Simulation summary

According to DFT (PBEsol), Fe$_{2}$Pt$_{2}$Pd$_{5}$ (C2/m, No. 12) (ferromagnetic order) has a unit-cell edge length a of 8.629 Å, a lattice parameter b of 3.783 Å, a c lattice constant of 8.187 Å, a density of 13.51 g/cm3, an average nearest-neighbor distance of 2.667 Å and a lattice parameter β (conventional cell) of 108.0 deg.
According to r²SCAN+rVV10, NaBa$_{2}$YTe$_{4}$ (P2/m, No. 10) has a ΔE$_{hull}$ of 67 meV atom⁻¹, a cohesive energy of the solid of 4.27 eV atom⁻¹, a density of 5.09 g/cm3 and a SOC-corrected formation energy of -1.771 eV atom⁻¹.
At the PBEsol+DMFT at 600 K with a fixed double counting, paramagnetic level, Y$_{2}$Co$_{3}$Zn$_{14}$ (R$\bar{3}$m, No. 166) (double counting: fixed, kelvin: 600) shows a theoretical paramagnetic-phase band gap from dynamical mean-field theory of 0.0 eV, a DMFT mass enhancement of 1.30, a Sommerfeld parameter γ per f.u. in dynamical mean-field theory (DMFT) of 35.1 mJ/(mol K²), a DMFT long-time local moment along one axis in the paramagnetic state, maximum over sites of 0.30 μB and a largest DMFT instantaneous local moment m$_{inst}$ along the spin quantisation axis of 1.35 μB.
According to r2SCAN meta-GGA, Eu$_{2}$SiO$_{4}$ (P2$_{1}$/c, No. 14) has a density of 6.79 g/cm3, a formation energy with respect to competing phases of -53 meV atom⁻¹ and a cohesive energy of the solid of 6.14 eV atom⁻¹. In the lab, it shows a density of 6.67 g/cm³ (monoclinic, single crystal, 293 K).
According to r2SCAN meta-GGA, Pd$_{5}$Sb (C2/m, No. 12) has a mean net atomic charge of Pd from Bader analysis of -0.15 e and a mean net atomic charge of Sb from Bader analysis of 0.75 e.
According to rev-vdW-DF2, W3VSe8 (P-6m2) (+1.6% biaxial strain in the (10-10) plane) has a c lattice constant of 26.46 Å, a density of 8.072 g/cm3, an average nearest-neighbor distance of 2.529 Å, a shortest center-to-vertex distance in the V coordination polyhedron of 2.489 Å, a distance from vanadium to the furthest atom in its first coordination sphere of 2.501 Å and a (10$\bar{1}$0) out-of-plane strain of -0.497 %.
At the DFT (PBEsol) level, ScPdAs$_{2}$ (P4/nmm, No. 129) shows a density of states within about 0.2 eV of the Fermi energy of 0.675 states/eV per atom, a VRH shear modulus G of 45.10 GPa, a Young's modulus (Voigt–Reuss–Hill average) of 118.5 GPa, a C11 of 160.2 GPa, a C12 of 85.51 GPa and a C13 of 76.86 GPa.
At the r2SCAN meta-GGA level, RbPt(SO$_{4}$)$_{2}$ (P$\bar{1}$, No. 2) (300 K) shows a κ$_{L}$ of 1.5 W/m-K, a monoisotopic lattice thermal conductivity of 1.5 W/m-K, a phonon thermal conductivity κ$_{ph}$ in grains of size 100 nm of 1.3 W/m-K, a lattice heat diffusivity of 0.77 mm²/s, an isochoric heat capacity per unit volume of 1.88 MJ/(m³ K) and an anharmonic linewidth/frequency (heat-capacity-weighted, %) of 3.2.
At the r2SCAN meta-GGA level, Ca$_{2}$Rh$_{4}$AgSb$_{3}$ (P$\bar{4}$m2, No. 115) shows a B$_{0}$ of 110 GPa.
At the HSE06 + spin-orbit coupling level, holes in rutile-type CaCl$_{2}$ shows a peak thermoelectric power factor per relaxation time at room temperature of 5.5 ×10¹⁰ W/(m K² s), a peak thermoelectric power factor per relaxation time at 600 K of 18 ×10¹⁰ W/(m K² s) and a peak thermoelectric power factor per relaxation time at 900 K of 31 ×10¹⁰ W/(m K² s).
According to r2SCAN meta-GGA, SrCa4S5 (C2/m) has a C$_{46}$ of -7.9 GPa.
At the r²SCAN + spin-orbit coupling level, electrons in KNaGeO$_{3}$ (Pna2$_{1}$, No. 33) shows a thermoelectric power (TEP) at 600 K with doping of 1e+18 per cubic centimetre of -478 uV/K, a thermoelectric power (TEP) at 600 K with doping of 1e+19 per cubic centimetre of -284 uV/K and a thermoelectric power (TEP) at 600 K with doping of 1e+20 per cubic centimetre of -114 uV/K.
At the r2SCAN meta-GGA level, Ca$_{2}$Mg$_{3}$Ir$_{2}$Ga (Cm, No. 8) shows a reflectance at 450 nm of 54 %, a reflectance at 550 nm of 55 %, a reflectance at 633 nm of 57 % and a reflectance at 650 nm of 57 %.
According to r2SCAN meta-GGA, IrPd$_{3}$Al$_{4}$ (R3, No. 146) has a C$_{11}$ of 268 GPa, a C$_{12}$ of 128 GPa, a C$_{13}$ of 138 GPa, a C$_{33}$ of 279 GPa, a C$_{44}$ of 68.6 GPa and a C$_{14}$ of 1.8 GPa.
At the r²SCAN+rVV10 level, Au$_{2}$SeCl$_{2}$ (P$\bar{1}$, No. 2) shows a hole mass along an axis tilted 35° from [1$\bar{1}$1] of 0.32 m0, a hole mass along an axis tilted 2° from [110] of 0.63 m0 and a m$_{h}$ at 18° to the (001) plane normal of 4.5 m0.
At the r²SCAN+U level, Sr$_{3}$MnTi$_{2}$O$_{9}$ (P$\bar{3}$m1, No. 164) shows a site-averaged Mn spin moment (incl. induced contributions) of 3 μB.
At the r2SCAN meta-GGA level, La$_{4}$Ni$_{2}$Ga$_{5}$ (P2/m, No. 10) shows a density of electronic states at ε$_{F}$ of 0.85 per eV per atom.
According to r2SCAN meta-GGA, Nb$_{6}$PtAg (Pm$\bar{3}$, No. 200) has an ε$_{2}$^inter(0.5 eV) of 120, an ε$_{2}$^inter(0.75 eV) of 90, an ε$_{2}$^inter(1 eV) of 62, an ε$_{2}$^inter(1.25 eV) of 54, an ε$_{2}$^inter(1.5 eV) of 48 and an ε$_{2}$^inter(2 eV) of 31.
At the AM05 level, Ta$_\text{Sc}$ in full-Heusler ScPd$_{2}$Sn (substituted fraction x = 1/8) (remark: doubtful: it includes the strain energy of another functional's geometry) shows a substitutional energy of 2.08 eV.
According to r2SCAN meta-GGA, InRhSbO$_{6}$ (P$\bar{3}$1c, No. 163) has a V$_{zz}$(In) of -0.91 ×10²¹ V/m², a (V$_{xx}$ − V$_{yy}$)/V$_{zz}$ at the In site of 0.00, a magnitude of e²qQ/h at the In site of 16.9 MHz, a highest In NQR frequency of 2.82 MHz, a V$_{zz}$(Rh) of 9.64 ×10²¹ V/m² and a (V$_{xx}$ − V$_{yy}$)/V$_{zz}$ at the Rh site of 0.00.
At the r2SCAN meta-GGA level, α-LaB$_{3}$O$_{6}$ shows a C$_{44}$ of 84.8 GPa, a C$_{55}$ of 92.3 GPa, a C$_{66}$ of 53.3 GPa, a C$_{15}$ of 43.4 GPa, a C$_{25}$ of 29.3 GPa and a C$_{35}$ of 40.1 GPa.
At the DFT (PBEsol) level, Sn$_{2}$OFBr (Cmme, No. 67) shows a static ε$_{r}$ of 55.8.
At the r2SCAN meta-GGA level, Mg$_{3}$Ir$_{2}$In$_{2}$ (R$\bar{3}$m, No. 166) shows an occupation n_5d per Ir atom of 8.5, an Ir 5d-band center vs. E$_{F}$ (occupied states) of -2.30 eV, an occupation n_5s per In atom of 1.4, an In 5s-band center vs. E$_{F}$ (occupied states) of -6.22 eV, an occupation n_5p per In atom of 2.6 and an In 5p-band center vs. E$_{F}$ (occupied states) of -3.31 eV.
According to r2SCAN meta-GGA, the 99Ru Mössbauer spectrum of Zr2RuAl3 (P63/mmc) has a Ru Mössbauer isomer shift with respect to ruthenium metal of -0.17 mm/s, a quadrupole coupling eQV_zz at the Ru site of 0.32 mm/s, a V$_{zz}$(Ru) of 4.19 ×10²¹ V/m² and a (V$_{xx}$ − V$_{yy}$)/V$_{zz}$ at the Ru site of 0.00.
At the r2SCAN meta-GGA level, Ca$_{3}$RhAg (Fmmm, No. 69) shows a theoretical band gap E$_{g}$ of 0.00 eV.
According to r²SCAN+rVV10 and r²SCAN, Mg$_{5}$TeSe$_{4}$ (P3m1, No. 156) has a Fröhlich coupling constant α for electrons of 0.719, a polaron binding energy for electrons of 29 meV and an electron polaron effective mass of 0.26 m0.
At the r²SCAN+rVV10 level, NiMnS$_{4}$ (C2/m, No. 12) (300 K) shows a phonon frequency at 50% of cumulative κ$_{lat}$ (grain size 100 nm) of 105 cm⁻¹ and a phonon frequency at 90% of cumulative κ$_{lat}$ (grain size 100 nm) of 176 cm⁻¹.
At the r2SCAN meta-GGA level, Zr(AsO$_{4}$)F (C2/m, No. 12) shows an average Bader volume per Zr atom of 9.6 Å3, an average Bader volume per As atom of 7.7 Å3, an average Bader volume per O atom of 14.5 Å3 and an average Bader volume per F atom of 13.7 Å3.
At the r2SCAN meta-GGA level, Ni2SiO4 (Pnma) shows an elastic shear modulus of 80 GPa and an E of 206 GPa. Experimentally, Ni2SiO4 (Pnma) has a shear modulus of 80.7 GPa (olivine, single crystal, 298 K, Hill average of single-crystal constants, Brillouin scattering).
At the r2SCAN meta-GGA level, V$_{3}$W$_{4}$Cr (P4/mmm, No. 123) shows a ratio of absorption cross-section to particle volume for a small sphere suspended in water at wavelengths of 400 to 700 nm of 10 μm²/μm³ and a ratio of absorption cross-section to particle volume for a small sphere suspended in water at wavelengths of 700 to 1350 nm of 4.4 μm²/μm³.
According to r²SCAN+rVV10, K4BiPu3S8 (R-3m) has an electron effective mass in the ab plane of 10 m0.
According to r2SCAN meta-GGA, Sc2(SeO3)3 (P63/m) has a formation enthalpy of -1.94 eV atom⁻¹. Experimentally, Sc2(SeO3)3 (amorphous) has a formation enthalpy of -2.0471 eV/atom (298 K, solution calorimetry).